Simulation summary

According to r2SCAN+rVV10, CrSeBr (space group Pmmn) has a conduction-band density of states effective mass of 2.12 m_e, an electron effective mass in the lightest direction of 0.22 m_e, a heaviest principal electron mass of 11.58 m_e, an interband spacing to the next-higher band at the electron band edge of 0.21 eV, a m*_DOS,h of 0.73 m_e and an effective hole mass mh* along the direction of smallest mass of 0.08 m_e.

According to r2SCAN, Zn2P2Se6 (space group C2/m) has a conduction-band density of states effective mass of 0.27 m_e, an electron effective mass in the lightest direction of 0.18 m_e, a heaviest principal electron mass of 0.65 m_e, an interband spacing to the next-higher band at the electron band edge of 0.85 eV, a m*_DOS,h of 1.27 m_e and an effective hole mass mh* along the direction of smallest mass of 0.43 m_e.

According to r2SCAN+rVV10, CsLuCdTe₃ (space group Cmcm) has a conduction-band density of states effective mass of 0.79 m_e, an electron effective mass in the lightest direction of 0.19 m_e, a heaviest principal electron mass of 4.01 m_e, an interband spacing to the next-higher band at the electron band edge of 0.45 eV, a m*_DOS,h of 0.72 m_e and an effective hole mass mh* along the direction of smallest mass of 0.21 m_e.

According to r2SCAN, RbNaP₃ (space group Fmmm) has a conduction-band density of states effective mass of 0.72 m_e, an electron effective mass in the lightest direction of 0.22 m_e, a heaviest principal electron mass of 1.69 m_e, an interband spacing to the next-higher band at the electron band edge of 0.88 eV, a m*_DOS,h of 0.664 m_e and an effective hole mass mh* along the direction of smallest mass of 0.456 m_e.

At the r2SCAN+rVV10 level, Mg₂GaTe₂I₃ (space group P3m1) shows a conduction-band density of states effective mass of 0.30 m_e, an electron effective mass in the lightest direction of 0.14 m_e, a heaviest principal electron mass of 2.82 m_e, an interband spacing to the next-higher band at the electron band edge of 2.25 eV, a m*_DOS,h of 2.89 m_e and an effective hole mass mh* along the direction of smallest mass of 0.95 m_e.

At the r2SCAN+rVV10 level, Cd₇Te₆I₂ (space group P4̄m2) shows a conduction-band density of states effective mass of 0.13 m_e, an electron effective mass in the lightest direction of 0.13 m_e, a heaviest principal electron mass of 0.16 m_e, an interband spacing to the next-higher band at the electron band edge of 0.92 eV, a m*_DOS,h of 1.65 m_e and an effective hole mass mh* along the direction of smallest mass of 0.58 m_e.

According to r2SCAN, RbZn₄AsP₂ (space group R3̄m) has a conduction-band density of states effective mass of 1.25 m_e, an electron effective mass in the lightest direction of 0.23 m_e, a heaviest principal electron mass of 0.93 m_e, an interband spacing to the next-higher band at the electron band edge of 0.53 eV, a m*_DOS,h of 1.26 m_e and an effective hole mass mh* along the direction of smallest mass of 0.38 m_e.

At the r2SCAN+rVV10 level, Na2CaSbH (space group P4/mmm) shows a conduction-band density of states effective mass of 0.80 m_e, an electron effective mass in the lightest direction of 0.44 m_e, a heaviest principal electron mass of 0.47 m_e, an interband spacing to the next-higher band at the electron band edge of 0.00 eV, a m*_DOS,h of 0.94 m_e and an effective hole mass mh* along the direction of smallest mass of 0.36 m_e.

According to r2SCAN, ilmenite-type ZnGeO₃ has a conduction-band density of states effective mass of 0.26 m_e, an electron effective mass in the lightest direction of 0.26 m_e, a heaviest principal electron mass of 0.27 m_e, an interband spacing to the next-higher band at the electron band edge of 3.75 eV, a m*_DOS,h of 10.89 m_e and an effective hole mass mh* along the direction of smallest mass of 1.82 m_e.

At the r2SCAN+rVV10 level, KInS2 (space group R-3m) shows a conduction-band density of states effective mass of 0.42 m_e, an electron effective mass in the lightest direction of 0.30 m_e, a heaviest principal electron mass of 0.43 m_e, an interband spacing to the next-higher band at the electron band edge of 2.02 eV, a m*_DOS,h of 5.40 m_e and an effective hole mass mh* along the direction of smallest mass of 0.62 m_e.

At the r2SCAN+D4 level, Bi₂IBr (space group C2/m) shows a conduction-band density of states effective mass of 0.33 m_e, a smallest vertical gap to the next band up among states near the conduction band edge of 0.41 eV, an electron effective mass in the lightest direction of 0.12 m_e, a heaviest principal electron mass of 1.54 m_e, an interband spacing to the next-higher band at the electron band edge of 0.74 eV and a m*_DOS,h of 1.18 m_e.

At the r2SCAN+rVV10 level, MgS₂ (space group Pnnm) shows a conduction-band density of states effective mass of 3.00 m_e, an electron effective mass in the lightest direction of 0.56 m_e, a heaviest principal electron mass of 0.99 m_e, an interband spacing to the next-higher band at the electron band edge of 0.23 eV, a m*_DOS,h of 2.52 m_e and an effective hole mass mh* along the direction of smallest mass of 0.47 m_e.